{"formula": "AuO₆V₂", "sg": "No. 15", "xc": "r2SCAN+U", "nearest-neighbour V–O distance [Å]": 1.67, "nearest-neighbour Au–O distance [Å]": 2.06}
{"formula": "Al₂NiTm", "sg": "No. 63", "xc": "DFT (r2SCAN)", "nearest-neighbour Ni–Al distance [Å]": 2.44, "nearest-neighbour Tm–Ni distance [Å]": 2.76}
{"formula": "antifluorite Li2Te", "sg": "Fm-3m", "xc": "DFT (r2SCAN)", "nearest-neighbour Li–Te distance [Å]": 2.82}
{"formula": "AsSiTe₃", "sg": "No. 148", "xc": "r2SCAN+rVV10", "NN Si–Si separation [Å]": 2.28, "nearest-neighbour Si–Te distance [Å]": 2.52, "nearest-neighbour As–Te distance [Å]": 2.90}
{"formula": "NTi₂ZnZr", "sg": "No. 123", "xc": "DFT (r2SCAN)", "nearest-neighbour Ti–N distance [Å]": 2.05, "nearest-neighbour Zr–N distance [Å]": 2.23, "nearest-neighbour Zr–Zn distance [Å]": 2.89}
{"formula": "BrGdO₃Se", "sg": "No. 62", "xc": "DFT (r2SCAN)", "nearest-neighbour Se–O distance [Å]": 1.68, "nearest-neighbour Gd–O distance [Å]": 2.24, "nearest-neighbour Gd–Br distance [Å]": 2.92}
{"formula": "N₄NdPm₂Pr", "sg": "No. 10", "xc": "DFT (r2SCAN)", "nearest-neighbour Pm–N distance [Å]": 2.56, "nearest-neighbour Nd–N distance [Å]": 2.58, "nearest-neighbour Pr–N distance [Å]": 2.59}
{"formula": "As₂P₃TeY₆", "sg": "No. 12", "xc": "DFT (r2SCAN)", "nearest-neighbour Y–P distance [Å]": 2.77, "nearest-neighbour Y–As distance [Å]": 2.91, "nearest-neighbour Y–Te distance [Å]": 3.04}
{"formula": "C₇H₄N₂O₂S₂", "sg": "No. 14", "xc": "r2SCAN+rVV10", "nearest-neighbour H–N distance [Å]": 1.03, "nearest-neighbour C–H distance [Å]": 1.08, "nearest-neighbour O–N distance [Å]": 1.23, "nearest-neighbour C–N distance [Å]": 1.35, "NN C–C separation [Å]": 1.38, "nearest-neighbour C–S distance [Å]": 1.66}
{"formula": "LiLa4PdO8", "sg": "Cmmm", "xc": "DFT (r2SCAN)", "nearest-neighbour Pd–O distance [Å]": 1.99, "nearest-neighbour Li–O distance [Å]": 2.05, "nearest-neighbour La–O distance [Å]": 2.38}
{"formula": "TlAlF₄ (thallium tetrafluoroaluminate)", "sg": "No. 140", "xc": "DFT (r2SCAN)", "nearest-neighbour Al–F distance [Å]": 1.77, "nearest-neighbour Tl–F distance [Å]": 2.91}
{"formula": "Br₂Cs₂F₄Ti", "sg": "No. 139", "xc": "r2SCAN+rVV10", "nearest-neighbour Ti–F distance [Å]": 1.86, "nearest-neighbour Ti–Br distance [Å]": 2.55, "nearest-neighbour Cs–F distance [Å]": 3.37}
{"formula": "Ca₂Nb₂O₇ (calcium pyroniobate)", "sg": "No. 36", "xc": "DFT (r2SCAN)", "nearest-neighbour Nb–O distance [Å]": 1.81, "nearest-neighbour Ca–O distance [Å]": 2.33}
{"formula": "SrCaPd2P2", "sg": "P-3m1", "xc": "DFT (r2SCAN)", "nearest-neighbour Pd–P distance [Å]": 2.37, "nearest-neighbour Ca–Pd distance [Å]": 3.14, "nearest-neighbour Sr–P distance [Å]": 3.26}
{"formula": "strontium chlorapatite (Sr₅(PO₄)₃Cl)", "xc": "DFT (r2SCAN)", "nearest-neighbour P–O distance [Å]": 1.54, "nearest-neighbour Sr–O distance [Å]": 2.44, "nearest-neighbour Sr–Cl distance [Å]": 3.09}
{"formula": "IrPtRuTa", "sg": "No. 47", "xc": "DFT (r2SCAN)", "nearest-neighbour Ir–Pt distance [Å]": 2.73, "nearest-neighbour Ta–Ru distance [Å]": 2.73}
{"formula": "LiAg4Cl5", "sg": "P3m1", "xc": "r2SCAN+rVV10", "nearest-neighbour Li–Cl distance [Å]": 2.31, "nearest-neighbour Ag–Cl distance [Å]": 2.50}
{"formula": "C₁₃H₁₂ClN₃O₃S", "sg": "No. 2", "xc": "r2SCAN+rVV10", "nearest-neighbour C–Cl distance [Å]": 1.73}
{"formula": "CdMgSSe", "sg": "No. 156", "xc": "r2SCAN+rVV10", "nearest-neighbour Mg–S distance [Å]": 2.44, "nearest-neighbour Cd–S distance [Å]": 2.55, "nearest-neighbour Mg–Se distance [Å]": 2.55}
{"formula": "PmSe₄SmTl₂", "sg": "No. 10", "xc": "r2SCAN+rVV10", "nearest-neighbour Sm–Se distance [Å]": 2.93, "nearest-neighbour Pm–Se distance [Å]": 2.94, "nearest-neighbour Tl–Se distance [Å]": 3.29}
{"formula": "CNSb₂Sc₄", "sg": "No. 164", "xc": "DFT (r2SCAN)", "nearest-neighbour Sc–N distance [Å]": 2.28, "nearest-neighbour Sc–C distance [Å]": 2.29, "nearest-neighbour Sc–Sb distance [Å]": 3.01}
{"formula": "N₄NpRb₂U", "sg": "No. 10", "xc": "DFT (r2SCAN)", "nearest-neighbour U–N distance [Å]": 2.25, "nearest-neighbour Np–N distance [Å]": 2.29, "nearest-neighbour Rb–N distance [Å]": 3.05}
{"formula": "GeNiS₃", "sg": "No. 12", "xc": "r2SCAN+rVV10", "nearest-neighbour Ni–S distance [Å]": 2.20, "nearest-neighbour Ge–S distance [Å]": 2.21}
{"formula": "ZnAl2Se4", "sg": "Fd-3m", "xc": "DFT (r2SCAN)", "nearest-neighbour Zn–Se distance [Å]": 2.46, "nearest-neighbour Al–Se distance [Å]": 2.56}
{"formula": "ZrAuSb2", "sg": "Amm2", "xc": "DFT (r2SCAN)", "nearest-neighbour Au–Sb distance [Å]": 2.78, "nearest-neighbour Zr–Au distance [Å]": 2.92}
{"formula": "Zr2CuAs", "sg": "P21/m", "xc": "DFT (r2SCAN)", "nearest-neighbour Cu–As distance [Å]": 2.43, "nearest-neighbour Zr–Cu distance [Å]": 2.75}
{"formula": "Ge₅Ru₃Sm₂", "sg": "No. 72", "xc": "DFT (r2SCAN)", "nearest-neighbour Ru–Ge distance [Å]": 2.43, "nearest-neighbour Sm–Ge distance [Å]": 2.99}
{"formula": "C₁₂H₁₃NO₈", "sg": "No. 2", "xc": "r2SCAN+rVV10", "nearest-neighbour H–O distance [Å]": 1.02, "nearest-neighbour H–N distance [Å]": 1.03, "nearest-neighbour C–H distance [Å]": 1.08, "nearest-neighbour C–O distance [Å]": 1.21, "NN C–C separation [Å]": 1.39}
{"formula": "Ag12Al3Sn", "sg": "P4/mmm", "xc": "DFT (r2SCAN)", "nearest-neighbour Ag–Al distance [Å]": 2.85, "NN Ag–Ag separation [Å]": 2.86, "nearest-neighbour Ag–Sn distance [Å]": 2.90}
{"formula": "As2TeSeI2", "sg": "Pm", "xc": "r2SCAN+rVV10", "nearest-neighbour As–Se distance [Å]": 2.51, "nearest-neighbour As–Te distance [Å]": 2.70, "nearest-neighbour As–I distance [Å]": 3.00}
{"formula": "Hf2CBi2", "sg": "R-3m", "xc": "r2SCAN+rVV10", "nearest-neighbour Hf–C distance [Å]": 2.29, "nearest-neighbour Hf–Bi distance [Å]": 3.15}
{"formula": "L12 Pt3Ga", "sg": "Pm-3m", "xc": "DFT (r2SCAN)", "nearest-neighbour Pt–Ga distance [Å]": 2.76, "NN Pt–Pt separation [Å]": 2.76}